Computed values

Compound & Space group & Functional & Remark & Result \\
\hline
Sr$_2$Ni$_2$Ru$_2$Si$_3$Ge & C2, No. 5 & HSE06 hybrid DFT & - & volume of the unit cell 350.8 Å³; number of formula units Z 2 \\
tantalum tetraboride & P6$_3$/mmc, No. 194 & PET-OMAD-S (machine-learned potential) & - & volume of the unit cell (Z = 2) 85.87 Å³; volume per atom 8.587 Å³ \\
HfTa$_2$NbC$_4$ & Cmmm, No. 65 & r2SCAN+rVV10 & - & volume of the unit cell 182.3 Å³; number of atoms in the cell 16; volume per atom 11.39 Å³ \\
Mn$_3$Co$_3$Pt$_2$ & P4mm, No. 99 & MACE-MPA-0 (machine-learned potential) & not the ground state & volume of the unit cell 104.9 Å³; number of formula units Z 1; volume per atom 13.11 Å³ \\
La2Y5Sc2 & P-1 & r2SCAN meta-GGA & - & volume of the unit cell 292.3 Å³; number of formula units Z 1 \\
Fe$_2$PtPd$_2$Ni$_3$ & Pmm2, No. 25 & r2SCAN meta-GGA & - & volume of the unit cell (Z = 1) 102.3 Å³ \\
Ti$_2$VN$_3$ & P$\bar{3}$m1, No. 164 & r2SCAN meta-GGA & - & volume of the unit cell 56.04 Å³; number of atoms in the cell 6 \\
ferroelectric lithium niobate & R3c, No. 161 & DFT (PBEsol) & - & volume of the unit cell (hexagonal axes, 30 atoms) 315.2 Å³ \\
Fe$_2$Te$_3$S & Pm, No. 6 & DFT (PBEsol) & - & volume of the unit cell 111.7 Å³; number of formula units Z 1; volume per atom 18.62 Å³ \\
ScAsTe & P4/nmm, No. 129 & r2SCAN+SOC & - & volume of the unit cell 134.1 Å³; number of formula units Z 2 \\
dysprosium arsenate & I4$_1$/amd, No. 141 & r2SCAN meta-GGA & - & volume of the unit cell (24 atoms) 315.6 Å³; volume per atom 13.15 Å³ \\
Ho6WO12 & R-3 & r2SCAN meta-GGA & - & volume of the unit cell (hexagonal axes) 753.0 Å³; number of atoms in the cell 57 \\